DFT results

r²SCAN+rVV10 with HSE06 band edges gives the Pnnm NiSb₂ (101)/Fd3̄m Ge (100) contact (remark: this method failed a lab check: a barrier's change between two metals on one substrate) an n-type barrier height of 0.714 eV and a p-type barrier height of -0.0428 eV.

DFT (r2SCAN) predicts that tetragonal HfAl₂Ge in I4/mmm (NM calculation) has a theoretical bandgap of 0.00 eV.

r²SCAN with spin–orbit coupling predicts that conduction electrons in cubic MgS₂ in Pa3̄ has a (PF/τ)_max (300 K) of 34 ×10¹⁰ W/(m K² s), a (PF/τ)_max (600 K) of 60 ×10¹⁰ W/(m K² s) and a (PF/τ)_max (900 K) of 73 ×10¹⁰ W/(m K² s).

r²SCAN with HSE06 band edges predicts that a vacancy on the Tm sublattice in monoclinic RbTmP₄O₁₂ in P2₁/c (remark: further charges may be stable) has a zero-phonon transition energy for electron capture by the q = -2 defect of 3.71 eV, a relaxation energy E_rel (electron capture, initial charge -2) of 1.55 eV, a mean energy of the phonons coupled to electron capture by a center of charge -2 of 89 meV, a classical CC-diagram barrier to nonradiative electron trapping by a defect of charge -2 of 0.75 eV, an emission peak energy for radiative electron capture in charge state -2 of 2.16 eV and a FWHM at room temperature of the luminescence from electron capture by a centre of charge -2 of 0.90 eV.